Crystal; Space group; Theory; Result
copper (Cu); -; MS2; "cell volume V 44.51 Å³; number of atoms in the cell 4"
orthorhombic InB₃N₄; Imm2, orthorhombic; PET-MAD-S 1.6+D3(BJ) (machine-learned potential); "unit cell volume 187.1 Å³; number of atoms in the cell 16"
SrRuO3; Pnma; GGA-PBE; unit-cell volume (Z = 4) 250.0 Å³
hexagonal lithium aluminum oxide (LiAlO₂); P6₃mc, hexagonal; r²SCAN; unit-cell volume (Z = 4) 128.5 Å³
orthorhombic HfSn₂; Cmcm, orthorhombic; GGA-PBEsol; "cell volume V (Z = 4) 265.2 Å³; volume per atom 22.10 Å³"
Chevrel-phase TbMo₆S₈; -; r²SCAN; "unit-cell volume (hexagonal axes) 818.6 Å³; number of atoms in the cell 45"
orthorhombic Al₃TaO₇; C222₁, orthorhombic; MACE-MPA-0 (machine-learned potential); "conventional cell volume 457.4 Å³; number of formula units Z 4"
orthorhombic TiNbB₄; Immm, orthorhombic; GGA-PBEsol; unit cell volume (12 atoms) 105.0 Å³
monoclinic HfSnGe₂Si₄O₁₆; C2, monoclinic; SevenNet-0 (machine-learned potential); unit-cell volume (48 atoms) 822.6 Å³
trigonal gallium(II) selenide (GaSe); P3̄m1, trigonal; r2SCAN+rVV10; "cell volume V 98.48 Å³; number of atoms in the cell 4"
tetragonal NbCuZn₂; P4/mmm, tetragonal; HISS; unit-cell volume (Z = 1) 57.57 Å³
BaZnAgSnGe; Imm2; HSE; "unit cell volume 245.5 Å³; number of formula units Z 2"
ZrSe2; C2/m; vdW-DF3-opt2; "unit cell volume 255.4 Å³; number of formula units Z 4; volume per atom 21.29 Å³"
monoclinic SnGe₆C; Cm, monoclinic; PET-OMAD-S (machine-learned potential); "cell volume 331.6 Å³; number of formula units Z 2; volume per atom 20.72 Å³"
cubic ZrOSe; P2₁3, cubic; r²SCAN; unit cell volume (12 atoms) 199.7 Å³
Pt5GaP; P4/mmm; PET-OMAD-S (machine-learned potential); "unit-cell volume 103.9 Å³; number of formula units Z 1; volume per atom 14.85 Å³"